## ScHf4TaGe4 in P4/m
DFT-r2SCAN results
asymmetry parameter of the electric field gradient at Ta: 0.00
absolute value of the nuclear quadrupole coupling constant of tantalum: 217 MHz
position of the highest-frequency peak in the tantalum NQR spectrum: 46.4 MHz
Vzz(Ge): 6.91 ×10²¹ V/m²
asymmetry parameter of the electric field gradient at Ge: 0.11
absolute value of the nuclear quadrupole coupling constant of germanium: 32.8 MHz

## RbMg4Mn6O15 in Im-3m
r2SCAN+U results
asymmetry parameter of the electric field gradient at Mn: 0.00
absolute value of the nuclear quadrupole coupling constant of manganese: 15.5 MHz
position of the highest-frequency peak in the manganese NQR spectrum: 4.66 MHz

## La2IrAu in R-3m
DFT-r2SCAN results
asymmetry parameter of the electric field gradient at La: 0.00
absolute value of the nuclear quadrupole coupling constant of lanthanum: 0.201 MHz
position of the highest-frequency peak in the lanthanum NQR spectrum: 0.043 MHz

## Cu3ZrSe4 in P-43m
DFT-r2SCAN results
asymmetry parameter of the electric field gradient at Se: 0.00

## Cu3HfSe4 in P-43m
DFT-r2SCAN results
asymmetry parameter of the electric field gradient at Se: 0.00

## Zr2CBi2 in R-3m
r2SCAN+rVV10 results
asymmetry parameter of the electric field gradient at Bi: 0.00
absolute value of the nuclear quadrupole coupling constant of bismuth: 907 MHz
position of the highest-frequency peak in the bismuth NQR spectrum: 151 MHz

## RhIrAsO6 in P-31c
DFT-r2SCAN results
asymmetry parameter of the electric field gradient at Rh: 0.00
Vzz(As): 2.32 ×10²¹ V/m²
asymmetry parameter of the electric field gradient at As: 0.00
absolute value of the nuclear quadrupole coupling constant of arsenic: 17.4 MHz
position of the highest-frequency peak in the arsenic NQR spectrum: 8.72 MHz

## Co2GeS4 in Fd-3m
DFT-r2SCAN results
asymmetry parameter of the electric field gradient at S: 0.00
absolute value of the nuclear quadrupole coupling constant of sulfur: 20.7 MHz
position of the highest-frequency peak in the sulfur NQR spectrum: 10.3 MHz

## Sc4Zn2InGa in R-3m
DFT-r2SCAN results
asymmetry parameter of the electric field gradient at Ga: 0.00
absolute value of the nuclear quadrupole coupling constant of gallium: 0.894 MHz
position of the highest-frequency peak in the gallium NQR spectrum: 0.447 MHz

## LaIrP in P2_13
DFT-r2SCAN results
asymmetry parameter of the electric field gradient at La: 0.00
Vzz(P): -0.44 ×10²¹ V/m²
asymmetry parameter of the electric field gradient at P: 0.00

## Ca5MgZn in P4/mmm
DFT-r2SCAN results
asymmetry parameter of the electric field gradient at Mg: 0.00

## RhPd6Pt12 in R-3
DFT-r2SCAN results
asymmetry parameter of the electric field gradient at Rh: 0.00
Vzz(Pd): 1.29 ×10²¹ V/m²
asymmetry parameter of the electric field gradient at Pd: 0.47
absolute value of the nuclear quadrupole coupling constant of palladium: 20.6 MHz
position of the highest-frequency peak in the palladium NQR spectrum: 5.93 MHz

## Ir2HfAl in P4/mmm
DFT-r2SCAN results
asymmetry parameter of the electric field gradient at Hf: 0.00
Vzz(Al): 1.01 ×10²¹ V/m²
asymmetry parameter of the electric field gradient at Al: 0.00

## spinel copper cobalt sulfide
DFT-r2SCAN results
asymmetry parameter of the electric field gradient at S: 0.00
absolute value of the nuclear quadrupole coupling constant of sulfur: 0.715 MHz
position of the highest-frequency peak in the sulfur NQR spectrum: 0.358 MHz

## LiNb2B6 in P6/mmm
DFT-r2SCAN results
asymmetry parameter of the electric field gradient at B: 0.34
absolute value of the nuclear quadrupole coupling constant of boron: 0.614 MHz
position of the highest-frequency peak in the boron NQR spectrum: 0.313 MHz

## SrTi2Sb2O in P4/mmm, 121Sb Mössbauer spectrum
DFT-r2SCAN results
asymmetry parameter of the electric field gradient at Sb: 0.00